Computed values

1. AuInSe$_2$ (R$\bar{3}$m): r2SCAN meta-GGA unit-cell volume (hexagonal axes, Z = 3) 331.2 Å³
2. CaMg$_2$Ir (Cmcm): DFT (PBEsol) volume of the conventional unit cell (Z = 4) 345.2 Å³
3. cadmium diarsenate (Cd$_2$As$_2$O$_7$) (P$\bar{1}$): MACE-MPA-0 (machine-learned potential) conventional cell volume 319.2 Å³, number of atoms in the cell 22
4. PbSnGe2 (P3m1): DFT (PBE) unit cell volume 378.0 Å³, number of atoms in the cell 12
5. cubic Laves phase ZrW$_2$: EAM (force field) unit cell volume 444.3 Å³, number of formula units Z 8
6. HgHfCl$_6$ (R$\bar{3}$): r2SCAN+rVV10 cell volume (hexagonal axes, Z = 3) 595.2 Å³
7. rutile-type silicon(IV) oxide: SCAN unit cell volume (Z = 2) 46.60 Å³
8. ordered Mg$_{0.5}$Cd$_{0.5}$HfO$_3$ (Amm2): MACE-MPA-0 (machine-learned potential) volume of the unit cell 239.5 Å³, number of atoms in the cell 20
9. MnPt (P4/mmm): PET-OMat (a learned potential that was trained on PBE), at its own relaxed structure and not DFT's volume of the conventional unit cell (Z = 1) 29.98 Å³
10. Pb$_2$BiNbO$_6$ (Amm2): MACE-MPA-0 (machine-learned potential) unit cell volume (Z = 2) 352.1 Å³
11. V$_4$Al$_{23}$ (P6$_3$/mmc): SevenNet-0 (machine-learned potential) unit-cell volume (Z = 2) 870.9 Å³, volume per atom 16.13 Å³
12. La$_2$Cu$_2$O$_5$ (Pnma): r2SCAN+U cell volume 477.4 Å³, number of atoms in the cell 36